## cubic AgNi3N in Pm-3m
PET-OMat-S (machine-learned potential) results
cell volume V: 55.73 Å³
number of formula units Z: 1
volume per atom: 11.15 Å³

## NiZrF$_{6}$ in Fm-3m
DFT-PBE results
unit cell volume (Z = 4): 526.9 Å³
volume per atom: 16.47 Å³

## Fe3Pd in Fm-3m
DFT-r2SCAN results
volume of the conventional unit cell (Z = 4): 206.2 Å³

## Ca2AsI in R-3m
r2SCAN+rVV10 results
volume of the unit cell (hexagonal axes): 365.0 Å³
number of formula units Z: 3